{"compound": "monoclinic Cu4KAsS4", "space_group": "No. 4", "system": "interstitial sulfur (S(i))", "method": "HSE06", "transition level above valence band (+1/0) [eV]": 0.15, "transition level below conduction band (+1/0) [eV]": 2.10, "transition level above valence band (0/-2) [eV]": 1.54, "transition level below conduction band (0/-2) [eV]": 0.71}
{"compound": "monoclinic ZnCu2SiSe2S2", "space_group": "No. 5", "system": "fluorine atom occupying a selenium lattice site (F(Se))", "method": "HSE06", "transition level above valence band (+1/-1) [eV]": 1.71, "transition level below conduction band (+1/-1) [eV]": 0.35}
{"compound": "triclinic Al3GaO6", "space_group": "No. 2", "system": "vacancy on the aluminum sublattice (V(Al)), on the 2i (0.32, 0.08, 0.68) site", "method": "HSE06", "remark": "further charges may be stable", "transition level above valence band (-2/-3) [eV]": 2.22, "transition level below conduction band (-2/-3) [eV]": 3.58}
{"compound": "monoclinic Ga2Cu2SeS3", "space_group": "No. 5", "system": "vacancy on the copper sublattice (V(Cu))", "method": "HSE06", "transition level above valence band (0/-1) [eV]": 0.07, "transition level below conduction band (0/-1) [eV]": 1.86}
{"compound": "Ca2MgAs2", "space_group": "Cmc21", "system": "As vacancy, site 4a at 0 0.18 0.75", "method": "HSE06", "transition level above valence band (+2/+1) [eV]": 0.31, "transition level below conduction band (+2/+1) [eV]": 1.58, "transition level above valence band (+1/0) [eV]": 1.78, "transition level below conduction band (+1/0) [eV]": 0.12}
{"compound": "rutile SnO2", "system": "vacancy–niobium complex (V(O)–Nb(Sn))", "method": "HSE06", "remark": "at or just beyond a band edge in HSE06", "transition level above valence band (+1/0) [eV]": 3.18, "transition level below conduction band (+1/0) [eV]": -0.34}
{"compound": "cubic Sc2O3", "space_group": "No. 206", "system": "hydrogen–magnesium complex (H(i)–Mg(Sc))", "method": "PBE0", "transition level above valence band (+1/0) [eV]": 0.78, "transition level above valence band (0/-2) [eV]": 4.55}
{"compound": "diamond cubic Si", "space_group": "Fd-3m", "system": "Au on Si's site next to interstitial Na", "method": "r2SCAN", "remark": "at or just beyond a band edge in HSE06", "transition level above valence band (+2/+1) [eV]": -0.17}
{"compound": "Ba3SrZn2W2O12", "space_group": "R3m", "system": "W vacancy, site 3a at 0 0 0.87", "method": "r2SCAN with HSE06 band edges", "transition level above valence band (+3/+2) [eV]": 1.59, "transition level below conduction band (+3/+2) [eV]": 2.89, "transition level above valence band (-1/-2) [eV]": 2.15, "transition level below conduction band (-1/-2) [eV]": 2.33}
{"compound": "Zn2SnSiAs4", "space_group": "I-4", "system": "interstitial H", "method": "r2SCAN with HSE06 band edges", "transition level above valence band (+1/-1) [eV]": 0.80, "transition level below conduction band (+1/-1) [eV]": 0.57}
{"compound": "3R-MoTe2", "space_group": "R3m", "system": "Mo vacancy", "method": "r2SCAN+rVV10 with HSE06 band edges", "remark": "further charges may be stable", "transition level above valence band (-2/-3) [eV]": 1.19, "transition level below conduction band (-2/-3) [eV]": 0.06}
{"compound": "monoclinic Bi2Te4O11", "system": "interstitial tellurium (Te(i))", "method": "r2SCAN with HSE06 band edges", "transition level above valence band (+4/+2) [eV]": 2.06, "transition level below conduction band (+4/+2) [eV]": 2.00, "transition level above valence band (+2/0) [eV]": 2.08, "transition level below conduction band (+2/0) [eV]": 1.98, "transition level above valence band (0/-1) [eV]": 2.39, "transition level below conduction band (0/-1) [eV]": 1.67}